DFT results

Q: What does PET-OMat-S (machine-learned potential) give for Ni₅Mo [No. 189]?
A: The volume of the conventional unit cell (6 atoms) is 68.83 Å³ and the volume per atom is 11.47 Å³.

Q: What does r2SCAN give for CuMn₃V₄ [No. 51]?
A: The volume of the unit cell is 412.2 Å³ and the number of formula units Z is 4.

Q: What does r²SCAN+rVV10 give for SnCdCs₂Br₆ [No. 225]?
A: The conventional cell volume is 1432 Å³ and the number of atoms in the cell is 40.

Task: estimate the r²SCAN+U result for RuFe₇O₁₂ [No. 1].
Answer: conventional cell volume 204.6 Å³ and number of atoms in the cell 20

Task: estimate the MACE-MPA-0 (machine-learned potential) result for TiSSe4O12 [P-1].
Answer: cell volume V (Z = 1) 263.2 Å³ and volume per atom 14.62 Å³

Q: What does MACE-MPA-0 (machine-learned potential) give for NbTiN₂ [No. 12]?
A: The cell volume V (24 atoms) is 244.8 Å³.

Task: estimate the r2SCAN result for Ni₁₂LaB₆ [No. 36].
Answer: conventional cell volume 772.2 Å³ and number of atoms in the cell 76

Q: What does r2SCAN give for VNa₂KO₈ [No. 121]?
A: The conventional cell volume is 304.0 Å³ and the number of atoms in the cell is 24.